DFT results

- RhSbS3 (P21/m): PET-MAD-S 1.6+D3(BJ) (machine-learned potential) cell volume V (Z = 2) 202.0 Å³, volume per atom 20.20 Å³
- HfTiS4 (hafnium titanium sulfide) (P2/m): PBE+D3(BJ) cell volume V (6 atoms) 118.7 Å³, volume per atom 19.79 Å³
- Zn2Cd3S3Se2 (R3m): DFT-PBEsol cell volume V (hexagonal axes) 710.9 Å³, number of atoms in the cell 30, volume per atom 23.70 Å³
- Li2MnGeSe4 (I-42m): PET-OMat-S (machine-learned potential) cell volume V (Z = 2) 387.5 Å³
- CaEu2BN3 (P4/mmm): DFT-r2SCAN cell volume V (Z = 1) 108.5 Å³
- CdCu5O6 (cadmium copper oxide) (P3m1): MACE-MPA-0 (machine-learned potential) cell volume V 148.3 Å³, number of formula units Z 1
- HfZrV2O8 (hafnium zirconium vanadium oxide) (P422): PET-OMat-S (machine-learned potential) cell volume V 127.6 Å³, number of formula units Z 1
- Si (C2/m): DFT-PBEsol cell volume V 333.3 Å³, number of atoms in the cell 16, volume per atom 20.83 Å³
- intermetallic Ti5WAu2 (P-4m2): PET-OMat-S (machine-learned potential) cell volume V (Z = 1) 131.9 Å³
- LiIrGa2 (Fm-3m): BLYP cell volume V 243.4 Å³, number of atoms in the cell 16, volume per atom 15.21 Å³
- TiHfO4 (titanium hafnium oxide) (Cmmm): PET-OMat-S (machine-learned potential) cell volume V (12 atoms) 140.2 Å³
- intermetallic Y2Ag2Al (Immm): DFT-r2SCAN cell volume V (Z = 2) 227.7 Å³